DFT results

SnGe<sub>2</sub>O<sub>6</sub> [C2/c], electrons
functional: HSE06 with spin–orbit coupling
Seebeck coefficient at 900 K and a carrier concentration of 1e+18 cm⁻³: -502 μV/K
Seebeck coefficient at 900 K and a carrier concentration of 1e+19 cm⁻³: -306 μV/K
Seebeck coefficient at 900 K and a carrier concentration of 1e+20 cm⁻³: -131 μV/K

TiAg<sub>3</sub>Y<sub>3</sub>S<sub>8</sub> [R-3m], electrons
functional: HSE06 with spin–orbit coupling
Seebeck coefficient at 900 K and a carrier concentration of 1e+18 cm⁻³: -798 μV/K
Seebeck coefficient at 900 K and a carrier concentration of 1e+19 cm⁻³: -601 μV/K
Seebeck coefficient at 900 K and a carrier concentration of 1e+20 cm⁻³: -403 μV/K
Seebeck coefficient at 900 K and a carrier concentration of 1e+21 cm⁻³: -203 μV/K

beta-tricadmium tellurate, holes
functional: r2SCAN with spin–orbit coupling
remark: The undoped crystal's own electrons and holes change the coefficient by 10 μV/K or more up to 10¹⁸ per cm³ at 900 K, and the second set's often at heavier doping and lower temperature too. Those values hang on the gap, and on giving electrons and holes the same relaxation time. r2SCAN usually makes a gap too narrow. HSE06 gives these bands a gap of 2.44 eV
Seebeck coefficient at 900 K and a carrier concentration of 1e+18 cm⁻³: 816 μV/K
Seebeck coefficient at 900 K and a carrier concentration of 1e+19 cm⁻³: 660 μV/K
Seebeck coefficient at 900 K and a carrier concentration of 1e+20 cm⁻³: 462 μV/K
Seebeck coefficient at 900 K and a carrier concentration of 1e+21 cm⁻³: 264 μV/K

Ti<sub>2</sub>Ga<sub>2</sub>O<sub>7</sub> [P2<sub>1</sub>/c], holes
functional: r2SCAN with spin–orbit coupling
Seebeck coefficient at 900 K and a carrier concentration of 1e+18 cm⁻³: 756 μV/K
Seebeck coefficient at 900 K and a carrier concentration of 1e+19 cm⁻³: 557 μV/K
Seebeck coefficient at 900 K and a carrier concentration of 1e+20 cm⁻³: 360 μV/K
Seebeck coefficient at 900 K and a carrier concentration of 1e+21 cm⁻³: 173 μV/K

Zr<sub>8</sub>Sc<sub>2</sub>O<sub>19</sub> [P-4m2], electrons
functional: HSE06 with spin–orbit coupling
Seebeck coefficient at 900 K and a carrier concentration of 1e+18 cm⁻³: -554 μV/K
Seebeck coefficient at 900 K and a carrier concentration of 1e+19 cm⁻³: -356 μV/K
Seebeck coefficient at 900 K and a carrier concentration of 1e+20 cm⁻³: -159 μV/K

GaScBa<sub>2</sub>O<sub>5</sub> [Imma], electrons
functional: r2SCAN with spin–orbit coupling
Seebeck coefficient at 900 K and a carrier concentration of 1e+18 cm⁻³: -580 μV/K
Seebeck coefficient at 900 K and a carrier concentration of 1e+19 cm⁻³: -382 μV/K
Seebeck coefficient at 900 K and a carrier concentration of 1e+20 cm⁻³: -195 μV/K
Seebeck coefficient at 900 K and a carrier concentration of 1e+21 cm⁻³: -59 μV/K

AuDyGe [P6<sub>3</sub>mc], electrons
functional: r2SCAN with spin–orbit coupling
remark: The undoped crystal's own electrons and holes change the coefficient by 10 μV/K or more up to 10²¹ per cm³ at 300 K, up to 10²¹ at 600 K and up to 10²¹ at 900 K, and the second set's often at heavier doping and lower temperature too. Those values hang on the overlap, and on giving electrons and holes the same relaxation time. r2SCAN can close a real gap. In the DFT code and without spin-orbit coupling, HSE06 gives these bands no gap
Seebeck coefficient at 900 K and a carrier concentration of 1e+18 cm⁻³: -17 μV/K
Seebeck coefficient at 900 K and a carrier concentration of 1e+19 cm⁻³: -18 μV/K
Seebeck coefficient at 900 K and a carrier concentration of 1e+20 cm⁻³: -28 μV/K
Seebeck coefficient at 900 K and a carrier concentration of 1e+21 cm⁻³: -85 μV/K

SrHfO3 [Imma], electrons
functional: r2SCAN with spin–orbit coupling
Seebeck coefficient at 900 K and a carrier concentration of 1e+18 cm⁻³: -624 μV/K
Seebeck coefficient at 900 K and a carrier concentration of 1e+19 cm⁻³: -427 μV/K
Seebeck coefficient at 900 K and a carrier concentration of 1e+20 cm⁻³: -242 μV/K
Seebeck coefficient at 900 K and a carrier concentration of 1e+21 cm⁻³: -119 μV/K

PbTa2V2O11 [R-3m], electrons
functional: HSE06 with spin–orbit coupling
Seebeck coefficient at 900 K and a carrier concentration of 1e+18 cm⁻³: -727 μV/K
Seebeck coefficient at 900 K and a carrier concentration of 1e+19 cm⁻³: -529 μV/K
Seebeck coefficient at 900 K and a carrier concentration of 1e+20 cm⁻³: -336 μV/K
Seebeck coefficient at 900 K and a carrier concentration of 1e+21 cm⁻³: -165 μV/K

TiZrCa<sub>2</sub>O<sub>6</sub> [P2<sub>1</sub>/c], electrons
functional: r2SCAN with spin–orbit coupling
Seebeck coefficient at 900 K and a carrier concentration of 1e+18 cm⁻³: -796 μV/K
Seebeck coefficient at 900 K and a carrier concentration of 1e+19 cm⁻³: -597 μV/K
Seebeck coefficient at 900 K and a carrier concentration of 1e+20 cm⁻³: -400 μV/K
Seebeck coefficient at 900 K and a carrier concentration of 1e+21 cm⁻³: -207 μV/K

NaPTeO<sub>5</sub> [P-1], holes
functional: r2SCAN with spin–orbit coupling
Seebeck coefficient at 900 K and a carrier concentration of 1e+18 cm⁻³: 762 μV/K
Seebeck coefficient at 900 K and a carrier concentration of 1e+19 cm⁻³: 564 μV/K
Seebeck coefficient at 900 K and a carrier concentration of 1e+20 cm⁻³: 366 μV/K
Seebeck coefficient at 900 K and a carrier concentration of 1e+21 cm⁻³: 169 μV/K

AgSrAsO<sub>4</sub> [Cmcm], holes
functional: r2SCAN with spin–orbit coupling
Seebeck coefficient at 900 K and a carrier concentration of 1e+18 cm⁻³: 800 μV/K
Seebeck coefficient at 900 K and a carrier concentration of 1e+19 cm⁻³: 602 μV/K
Seebeck coefficient at 900 K and a carrier concentration of 1e+20 cm⁻³: 404 μV/K
Seebeck coefficient at 900 K and a carrier concentration of 1e+21 cm⁻³: 208 μV/K

Zn<sub>2</sub>MgSe<sub>3</sub> [Cc], holes
functional: HSE06 with spin–orbit coupling
Seebeck coefficient at 900 K and a carrier concentration of 1e+18 cm⁻³: 692 μV/K
Seebeck coefficient at 900 K and a carrier concentration of 1e+19 cm⁻³: 494 μV/K
Seebeck coefficient at 900 K and a carrier concentration of 1e+20 cm⁻³: 300 μV/K
Seebeck coefficient at 900 K and a carrier concentration of 1e+21 cm⁻³: 135 μV/K

zircon-type YAsO4 [I41/amd], holes
functional: r2SCAN with spin–orbit coupling
Seebeck coefficient at 900 K and a carrier concentration of 1e+18 cm⁻³: 874 μV/K
Seebeck coefficient at 900 K and a carrier concentration of 1e+19 cm⁻³: 676 μV/K
Seebeck coefficient at 900 K and a carrier concentration of 1e+20 cm⁻³: 478 μV/K
Seebeck coefficient at 900 K and a carrier concentration of 1e+21 cm⁻³: 281 μV/K

FeMnTaGe [F-43m], electrons
functional: r2SCAN with spin–orbit coupling
remark: The undoped crystal's own electrons and holes change the coefficient by 10 μV/K or more up to 10¹⁹ per cm³ at 600 K and up to 10²⁰ at 900 K, and the second set's often at heavier doping and lower temperature too. Those values, of which some even have their sign reversed, hang on the gap, and on giving electrons and holes the same relaxation time. HSE06 gives these bands a gap of 1.21 eV
Seebeck coefficient at 900 K and a carrier concentration of 1e+18 cm⁻³: 187 μV/K
Seebeck coefficient at 900 K and a carrier concentration of 1e+19 cm⁻³: 70 μV/K
Seebeck coefficient at 900 K and a carrier concentration of 1e+20 cm⁻³: -402 μV/K
Seebeck coefficient at 900 K and a carrier concentration of 1e+21 cm⁻³: -289 μV/K

α-niobium hemicarbide [Pnma], holes
functional: r2SCAN with spin–orbit coupling
remark: The undoped crystal's own electrons and holes change the coefficient by 10 μV/K or more up to 10²¹ per cm³ at 300 K, up to 10²¹ at 600 K and up to 10²¹ at 900 K, and the second set's often at heavier doping and lower temperature too. Those values, of which some even have their sign reversed, hang on the overlap, and on giving electrons and holes the same relaxation time. r2SCAN can close a real gap
Seebeck coefficient at 900 K and a carrier concentration of 1e+18 cm⁻³: -49 μV/K
Seebeck coefficient at 900 K and a carrier concentration of 1e+19 cm⁻³: -49 μV/K
Seebeck coefficient at 900 K and a carrier concentration of 1e+20 cm⁻³: -48 μV/K
Seebeck coefficient at 900 K and a carrier concentration of 1e+21 cm⁻³: -34 μV/K

Ba3Ir(CN)3 [P63/m], electrons
functional: r2SCAN with spin–orbit coupling
remark: The undoped crystal's own electrons and holes change the coefficient by 10 μV/K or more up to 10¹⁸ per cm³ at 600 K and up to 10¹⁹ at 900 K, and the second set's often at heavier doping and lower temperature too. Those values hang on the gap, and on giving electrons and holes the same relaxation time. r2SCAN usually makes a gap too narrow. HSE06 gives these bands a gap of 1.15 eV
Seebeck coefficient at 900 K and a carrier concentration of 1e+18 cm⁻³: -256 μV/K
Seebeck coefficient at 900 K and a carrier concentration of 1e+19 cm⁻³: -358 μV/K
Seebeck coefficient at 900 K and a carrier concentration of 1e+20 cm⁻³: -207 μV/K
Seebeck coefficient at 900 K and a carrier concentration of 1e+21 cm⁻³: -59 μV/K

NdN [Fm-3m], holes
functional: r2SCAN with spin–orbit coupling
remark: The undoped crystal's own electrons and holes change the coefficient by 10 μV/K or more up to 10¹⁹ per cm³ at 300 K, up to 10²⁰ at 600 K and up to 10²⁰ at 900 K, and the second set's often at heavier doping and lower temperature too. Those values, of which some even have their sign reversed, hang on the gap, and on giving electrons and holes the same relaxation time. r2SCAN usually makes a gap too narrow. In the DFT code and without spin-orbit coupling, HSE06 gives these bands a gap of 0.58 eV
Seebeck coefficient at 900 K and a carrier concentration of 1e+18 cm⁻³: -32 μV/K
Seebeck coefficient at 900 K and a carrier concentration of 1e+19 cm⁻³: -16 μV/K
Seebeck coefficient at 900 K and a carrier concentration of 1e+20 cm⁻³: 138 μV/K
Seebeck coefficient at 900 K and a carrier concentration of 1e+21 cm⁻³: 177 μV/K

Bi<sub>4</sub>Mg<sub>5</sub>Sr [P-3m1], electrons
functional: HSE06 with spin–orbit coupling
Seebeck coefficient at 900 K and a carrier concentration of 1e+18 cm⁻³: -82 μV/K
Seebeck coefficient at 900 K and a carrier concentration of 1e+19 cm⁻³: -93 μV/K
Seebeck coefficient at 900 K and a carrier concentration of 1e+20 cm⁻³: -149 μV/K
Seebeck coefficient at 900 K and a carrier concentration of 1e+21 cm⁻³: -55 μV/K

Sn<sub>2</sub>PtFeTa<sub>2</sub> [I-42d], electrons
functional: r2SCAN with spin–orbit coupling
remark: The undoped crystal's own electrons and holes change the coefficient by 10 μV/K or more up to 10¹⁸ per cm³ at 900 K, and the second set's often at heavier doping and lower temperature too. Those values hang on the gap, and on giving electrons and holes the same relaxation time. HSE06 gives these bands a gap of 1.33 eV
Seebeck coefficient at 900 K and a carrier concentration of 1e+18 cm⁻³: -404 μV/K
Seebeck coefficient at 900 K and a carrier concentration of 1e+19 cm⁻³: -447 μV/K
Seebeck coefficient at 900 K and a carrier concentration of 1e+20 cm⁻³: -264 μV/K
Seebeck coefficient at 900 K and a carrier concentration of 1e+21 cm⁻³: -123 μV/K

orthorhombic silver aluminium oxide, electrons
functional: HSE06 with spin–orbit coupling
Seebeck coefficient at 900 K and a carrier concentration of 1e+18 cm⁻³: -517 μV/K
Seebeck coefficient at 900 K and a carrier concentration of 1e+19 cm⁻³: -321 μV/K
Seebeck coefficient at 900 K and a carrier concentration of 1e+20 cm⁻³: -142 μV/K

Na<sub>2</sub>K<sub>4</sub>TeO<sub>6</sub> [P2<sub>1</sub>/c], holes
functional: r2SCAN with spin–orbit coupling
remark: The holes are so heavy that they may hop rather than move in bands, which the calculation assumes
Seebeck coefficient at 900 K and a carrier concentration of 1e+18 cm⁻³: 862 μV/K
Seebeck coefficient at 900 K and a carrier concentration of 1e+19 cm⁻³: 663 μV/K
Seebeck coefficient at 900 K and a carrier concentration of 1e+20 cm⁻³: 465 μV/K
Seebeck coefficient at 900 K and a carrier concentration of 1e+21 cm⁻³: 266 μV/K

B2 strontium monosulfide, electrons
functional: r2SCAN with spin–orbit coupling
Seebeck coefficient at 900 K and a carrier concentration of 1e+18 cm⁻³: -642 μV/K
Seebeck coefficient at 900 K and a carrier concentration of 1e+19 cm⁻³: -445 μV/K
Seebeck coefficient at 900 K and a carrier concentration of 1e+20 cm⁻³: -257 μV/K
Seebeck coefficient at 900 K and a carrier concentration of 1e+21 cm⁻³: -114 μV/K

Bi<sub>2</sub>Ge<sub>3</sub>Te<sub>6</sub> [R3m], electrons
functional: HSE06 with spin–orbit coupling
Seebeck coefficient at 900 K and a carrier concentration of 1e+18 cm⁻³: -20 μV/K
Seebeck coefficient at 900 K and a carrier concentration of 1e+20 cm⁻³: -41 μV/K
Seebeck coefficient at 900 K and a carrier concentration of 1e+21 cm⁻³: -68 μV/K

Y<sub>4</sub>C<sub>7</sub> [P2<sub>1</sub>/c], holes
functional: HSE06 with spin–orbit coupling
Seebeck coefficient at 900 K and a carrier concentration of 1e+18 cm⁻³: -36 μV/K
Seebeck coefficient at 900 K and a carrier concentration of 1e+19 cm⁻³: 150 μV/K
Seebeck coefficient at 900 K and a carrier concentration of 1e+20 cm⁻³: 196 μV/K
Seebeck coefficient at 900 K and a carrier concentration of 1e+21 cm⁻³: 90 μV/K

CaAsO<sub>3</sub> [P-1], holes
functional: r2SCAN with spin–orbit coupling
Seebeck coefficient at 900 K and a carrier concentration of 1e+18 cm⁻³: 785 μV/K
Seebeck coefficient at 900 K and a carrier concentration of 1e+19 cm⁻³: 586 μV/K
Seebeck coefficient at 900 K and a carrier concentration of 1e+20 cm⁻³: 388 μV/K
Seebeck coefficient at 900 K and a carrier concentration of 1e+21 cm⁻³: 188 μV/K

InSe2 [C2/m], electrons
functional: HSE06 with spin–orbit coupling
Seebeck coefficient at 900 K and a carrier concentration of 1e+18 cm⁻³: -463 μV/K
Seebeck coefficient at 900 K and a carrier concentration of 1e+19 cm⁻³: -310 μV/K
Seebeck coefficient at 900 K and a carrier concentration of 1e+20 cm⁻³: -184 μV/K
Seebeck coefficient at 900 K and a carrier concentration of 1e+21 cm⁻³: -100 μV/K

K3(B12H12)Br [R-3m], electrons
functional: r2SCAN with spin–orbit coupling
Seebeck coefficient at 900 K and a carrier concentration of 1e+18 cm⁻³: -535 μV/K
Seebeck coefficient at 900 K and a carrier concentration of 1e+19 cm⁻³: -339 μV/K
Seebeck coefficient at 900 K and a carrier concentration of 1e+20 cm⁻³: -159 μV/K

CuSiAsS [R3m], holes
functional: HSE06 with spin–orbit coupling
Seebeck coefficient at 900 K and a carrier concentration of 1e+18 cm⁻³: 486 μV/K
Seebeck coefficient at 900 K and a carrier concentration of 1e+19 cm⁻³: 458 μV/K
Seebeck coefficient at 900 K and a carrier concentration of 1e+20 cm⁻³: 265 μV/K
Seebeck coefficient at 900 K and a carrier concentration of 1e+21 cm⁻³: 101 μV/K

GaSiO<sub>3</sub> [P-31m], holes
functional: r2SCAN with spin–orbit coupling
Seebeck coefficient at 900 K and a carrier concentration of 1e+18 cm⁻³: 654 μV/K
Seebeck coefficient at 900 K and a carrier concentration of 1e+19 cm⁻³: 457 μV/K
Seebeck coefficient at 900 K and a carrier concentration of 1e+20 cm⁻³: 269 μV/K
Seebeck coefficient at 900 K and a carrier concentration of 1e+21 cm⁻³: 135 μV/K

Ca3CoScO6 [R-3c], electrons
functional: r2SCAN+U with spin–orbit coupling
remark: The electrons are so heavy that they may hop rather than move in bands, which the calculation assumes
Seebeck coefficient at 900 K and a carrier concentration of 1e+18 cm⁻³: -891 μV/K
Seebeck coefficient at 900 K and a carrier concentration of 1e+19 cm⁻³: -692 μV/K
Seebeck coefficient at 900 K and a carrier concentration of 1e+20 cm⁻³: -494 μV/K
Seebeck coefficient at 900 K and a carrier concentration of 1e+21 cm⁻³: -294 μV/K

Hf<sub>3</sub>SiO<sub>8</sub> [I-42m], holes
functional: r2SCAN with spin–orbit coupling
Seebeck coefficient at 900 K and a carrier concentration of 1e+18 cm⁻³: 858 μV/K
Seebeck coefficient at 900 K and a carrier concentration of 1e+19 cm⁻³: 659 μV/K
Seebeck coefficient at 900 K and a carrier concentration of 1e+20 cm⁻³: 461 μV/K
Seebeck coefficient at 900 K and a carrier concentration of 1e+21 cm⁻³: 264 μV/K